Simulation summary

Ag2B2TeS2Se (C2) by HSE06 → volume of the unit cell 296.1 Å³, number of formula units Z 2
Hg2PBr (R3m) by GGA-PBE → volume of the unit cell (hexagonal axes) 380.6 Å³, number of formula units Z 3
YGa3O6 (P63/mmc, hexagonal) by r²SCAN → volume of the unit cell 201.0 Å³, number of atoms in the cell 20, volume per atom 10.05 Å³
TiOF2 (titanium oxyfluoride) (P1, triclinic) by r²SCAN → volume of the unit cell 167.0 Å³, number of atoms in the cell 12